Computed values

OsRuSrO6 (P312, No. 149) / r2SCAN meta-GGA / conventional cell volume 124.8 Å³ / number of atoms in the cell 9
ordered Si0.5Ge0.5 (P3m1, No. 156) / PET-OMat-S (machine-learned potential) / conventional cell volume (6 atoms) 131.8 Å³
LaZn2S3 (P-3m1, No. 164) / HSE06 hybrid DFT / conventional cell volume (Z = 1) 116.1 Å³
Nb3Cu2O10 (Pbcn, No. 60) / r2SCAN meta-GGA / conventional cell volume (Z = 4) 658.2 Å³ / volume per atom 10.97 Å³
Al2Te3 (aluminium telluride) (Cc, No. 9) / PET-OMat-S+D3(BJ) (machine-learned potential) / conventional cell volume (Z = 4) 620.5 Å³
RhCaSi3 (I4mm, No. 107) / DFT (PBEsol) / conventional cell volume (Z = 2) 168.8 Å³
inverse perovskite PbBa3O / SevenNet-0 (machine-learned potential) / conventional cell volume 171.3 Å³ / number of formula units Z 1
ScTiFe2O6 (R3) / MACE-MPA-0 (machine-learned potential) (remark: not the ground state) / conventional cell volume (hexagonal axes, Z = 3) 338.1 Å³
Ti6ZrHf2 (P6/mmm, No. 191) / r2SCAN meta-GGA / conventional cell volume 171.4 Å³ / number of atoms in the cell 9
Ir3NiGe4 (Pm, No. 6) / r2SCAN meta-GGA / conventional cell volume (Z = 1) 121.0 Å³ / volume per atom 15.13 Å³
LiGa2SnBr5 (Cmc21) / r2SCAN+rVV10 / conventional cell volume 1021 Å³ / number of atoms in the cell 36
Be2CuO2F (Cmc21, No. 36) / r2SCAN meta-GGA / conventional cell volume 203.3 Å³ / number of formula units Z 4
infinite-layer CuCaO2 / PET-OMAD-S (machine-learned potential) / conventional cell volume (4 atoms) 45.91 Å³ / volume per atom 11.48 Å³
Al2BaSe4 (I422, No. 97) / DFT (PBEsol) / conventional cell volume (14 atoms) 390.6 Å³
SrBaSb2O4Cl2 (Amm2, No. 38) / MACE-MPA-0 (machine-learned potential) / conventional cell volume (20 atoms) 416.2 Å³
NiSiAs (F-43m, No. 216) / DFT (PBE) / conventional cell volume (Z = 4) 185.6 Å³ / volume per atom 15.47 Å³